First-principles data

Ag2 Co1 O4 Si1 (space group I-42m)
functional: r2SCAN+rVV10
conventional cell volume: 202.9 Å³
number of formula units Z: 2

ThNF (space group R-3m)
functional: r2SCAN meta-GGA
conventional cell volume (hexagonal axes): 310.0 Å³
number of atoms in the cell: 18

As1 Ge1 Sc2 (space group Cmcm)
functional: r2SCAN+rVV10
conventional cell volume: 315.5 Å³
number of atoms in the cell: 16

Ag6 Ga3 Sr2 (space group R-3c)
functional: r2SCAN meta-GGA
conventional cell volume (hexagonal axes, 66 atoms): 1389 Å³

Sc2 Se5 Sn1 (space group C2/m)
functional: r2SCAN+rVV10
conventional cell volume (Z = 12): 2408 Å³
volume per atom: 25.08 Å³

Hg2SeTe (space group Cm)
functional: PET-OMat-S (machine-learned potential)
conventional cell volume (8 atoms): 271.2 Å³
volume per atom: 33.90 Å³

Bi1 Ca2 O6 Ta1 (space group I4/m)
functional: MACE-MPA-0 (machine-learned potential)
conventional cell volume: 291.2 Å³
number of atoms in the cell: 20

Br1 Cl4 Li5 (space group I4/mmm)
functional: PET-OMAD-S (machine-learned potential)
conventional cell volume: 340.6 Å³
number of atoms in the cell: 20

Magnéli phase Ti7O13
functional: r2SCAN+U
conventional cell volume: 426.0 Å³
number of atoms in the cell: 40

Mg2SbAsTe4Br2 (space group Cm)
functional: GAM
conventional cell volume (20 atoms): 709.6 Å³

Bi1 Sb1 W1 (space group I4/mmm)
functional: r2SCAN+rVV10
conventional cell volume (12 atoms): 308.1 Å³
volume per atom: 25.67 Å³

hcp Cd (space group P63/mmc)
functional: r2SCAN meta-GGA
conventional cell volume (2 atoms): 44.03 Å³